1. triclinic C10H10Br4Cl2N2O2U in P-1: r2SCAN+rVV10 hole effective mass mh* at 12° from [100] 6.4 m_e, hole eff. mass (17° from [1−1−1]) 19 m_e, hole eff. mass (17° from [01−1]) 28 m_e
2. MoSi2-type Ti2Pd: r²SCAN width of the hyperbolic frequency range 0.00 eV, absorptive part ε2 of the interband dielectric function averaged from 800 to 2500 nm 38
3. tetragonal HfPtNi2 in P4/mmm: GGA-PBEsol bulk modulus B 220 GPa
4. glassy InGeSe (atomic ratio In:Ge:Se = 6:23:71): r2SCAN+rVV10 (remark: a learned potential made the glass) density 4.34 g/cm³
5. tetragonal Mn2PtGe in P4/mmm, -1.2% [100] uniaxial strain: r²SCAN (remark: without LO-TO splitting) highest Γ-point phonon frequency 251 cm^-1
6. sulvanite-type Cu3VTe4, I_Te: r2SCAN+rVV10 with HSE06 band edges (remark: further charges may be stable) ZPL (e⁻ capture at q = +1) 0.69 eV, reorganization energy for electron capture by the q = +1 defect 0.10 eV, average phonon energy ⟨ħω⟩ for electron trapping at a defect of charge +1 18 meV, luminescence peak if a centre of charge +1 captures an electron radiatively 0.59 eV
7. monoclinic CaZn2F6 in C2/m: r²SCAN static dielectric constant 9.0
8. monoclinic BiMo2S2 in P2_1/m: r²SCAN reflectance at 450 nm 45 %, reflectance at 550 nm 43 %, reflectance at 633 nm 42 %, reflectance at 650 nm 41 %
9. monoclinic InGaTe3 in P2_1/c, (001) slab, 11.0-Å-thick slab: GGA-PBEsol surface energy σ 0.31 J/m^2
10. MoCo3Si5 in I-4m2: AM05 atomic volume 13.1 Å^3/atom
11. orthorhombic CsAg2Cl3 in Immm: r2SCAN+rVV10 average partial charge on cesium by Bader partitioning 0.87 e, average partial charge on silver by Bader partitioning 0.58 e, average partial charge on chlorine by Bader partitioning -0.68 e
12. rhombohedral NiRhF6 in R-3, -1.2% equibiaxial strain in (0001): PET-OMat-S (machine-learned potential) total energy per atom referenced to zero strain 0.545 meV per atom, average in-plane stress (tensile positive) -0.597 GPa
13. tetragonal ScGe in I4_1/amd: r²SCAN energy below which phonons contribute half of the electrical resistivity at 77 K 17 meV
14. SrCa3Au in Cm: r²SCAN (remark: metallic, and in good metals electrons carry most of the heat) B/G 2.37, longitudinal wave velocity 3.02 km s⁻¹, transverse speed of sound 1.57 km s⁻¹, vm 1.76 km s⁻¹, θ_Debye 157 K, minimum lattice thermal conductivity 0.31 W/m·K
15. orthorhombic La2Ir2Sn in Immm: r²SCAN free-carrier plasma energy without interband screening 3.50 eV, minimum Drude plasma frequency over polarization directions 3.03 eV, lowest plasmon excitation energy 12.22 eV, solar absorptance αs (opaque) 47 %, visible light transmission (VLT) through a 10 nm film 28 %, width of the hyperbolic frequency range 0.00 eV
16. CsBrI6 in C2/m: HSE06 computed band gap Eg 1.63 eV
17. rhombohedral Ba4La3YTe8 in R-3m: r2SCAN+rVV10 average partial charge on barium by Bader partitioning 1.28 e, average partial charge on lanthanum by Bader partitioning 1.59 e, average partial charge on yttrium by Bader partitioning 1.76 e, average partial charge on tellurium by Bader partitioning -1.46 e
18. monoclinic Ca5Sn4 in C2/m: r²SCAN C11 60.3 GPa, C12 24.3 GPa, C13 28.8 GPa, C22 79.6 GPa, C23 21.3 GPa, C33 68.3 GPa
19. tetragonal RuNiGe4 in I4/mcm: GGA-PBEsol heat of formation -0.22 eV atom⁻¹
20. tetragonal Ti5MoIn2 in I4/mmm: r²SCAN total magnetic moment per atom 0.00 μB per atom
21. monoclinic La6SiSb2Te3 in C2/m: r2SCAN+rVV10 D(EF) 0.39 per eV per atom
22. BaY2Te4 in Cmcm, at 600 K: r2SCAN+rVV10 κ_lat 0.65 W/m·K, κ_lat without phonon-isotope scattering 0.66 W/m·K, lattice thermal conductivity κL for 100 nm grains 0.60 W/m·K, thermal diffusivity of the lattice 0.56 mm²/s, isochoric heat capacity per unit volume 1.16 MJ/(m³ K), heat-capacity-weighted anharmonic linewidth (% of frequency) 6.0
23. cubic TiRhIrGa in F-43m: r²SCAN average QTAIM atomic volume of Ti 8.8 Å^3, average QTAIM atomic volume of Rh 16.8 Å^3, average QTAIM atomic volume of Ir 20.1 Å^3, average QTAIM atomic volume of Ga 11.3 Å^3
24. monoclinic HgCd2Se3 in Cc: r2SCAN + SOC (remark: The undoped crystal's own electrons and holes change the coefficient by 10 μV/K or more up to 10¹⁸ per cm³ at 600 K and up to 10¹⁹ at 900 K, and the second set's often at heavier doping and lower temperature too. Those values, of which some even have their sign reversed, hang on the gap, and on giving electrons and holes the same relaxation time. r2SCAN usually makes a gap too narrow. HSE06 gives these bands a gap of 0.81 eV) intrinsic conductivity per relaxation time σ/τ at 300 K along the least conductive axis 0.0010 ×10¹⁸ per Ω m s, intrinsic conductivity per relaxation time σ/τ at 600 K along the least conductive axis 0.097 ×10¹⁸ per Ω m s, intrinsic conductivity per relaxation time σ/τ at 900 K along the least conductive axis 0.53 ×10¹⁸ per Ω m s
25. orthorhombic Th3Si2S in Immm: r²SCAN density 8.21 g/cm³, ΔE vs. competing phases -6 meV per atom, E_coh per atom 6.24 eV atom⁻¹, electronic density of states at the Fermi level N(EF) 0.54 per eV per atom
26. Sr2NiUO6 in P21/c: r2SCAN+U and HSE06 maximum polar LO phonon wavenumber 692 cm^-1
27. tetragonal CaAg2Ge2 in I4/mmm: r²SCAN F_vib including zero-point energy at 50 K 23 meV per atom, F_vib including zero-point energy at 100 K 17 meV per atom, F_vib including zero-point energy at 200 K -8 meV per atom, F_vib including zero-point energy at 298 K -44 meV per atom, F_vib including zero-point energy at 600 K -200 meV per atom, F_vib including zero-point energy at 1000 K -466 meV per atom
28. monoclinic AuCl3 in P2_1/c: r2SCANh heat of formation -0.40 eV atom⁻¹ [measured: formation enthalpy = -28.3 kcal/mol, or -0.307 eV/atom (298 K)]
29. triclinic C13H12ClNO2 in P-1: r2SCAN+rVV10 closest C–H contact distance 1.08 Å, closest C–O contact distance 1.21 Å, closest C–N contact distance 1.29 Å, dNN(C–C) 1.37 Å, closest C–Cl contact distance 1.75 Å
30. Y3Mg2Ga in P-3m1: r²SCAN Y 4d PDOS per atom integrated over occupied states 2.3, Y 4d-band center vs. EF (occupied states) -1.30 eV, Ga 4s PDOS per atom integrated over occupied states 1.3, Ga 4s-band center vs. EF (occupied states) -6.15 eV, Ga 4p PDOS per atom integrated over occupied states 2.7, Ga 4p-band center vs. EF (occupied states) -1.73 eV
31. K2Mn3(AsO4)3 in C2/c: r2SCAN+U As 4p PDOS per atom integrated over occupied states 1.2, As 4p-band center vs. EF (occupied states) -6.08 eV, O 2p PDOS per atom integrated over occupied states 5.1, O 2p-band center vs. EF (occupied states) -3.83 eV
32. orthorhombic Ti2Te3 in Pbcn: r2SCAN+rVV10 density 6.22 g/cm³, ΔE vs. competing phases 98 meV per atom, E_coh per atom 4.24 eV atom⁻¹, electronic density of states at the Fermi level N(EF) 0.14 per eV per atom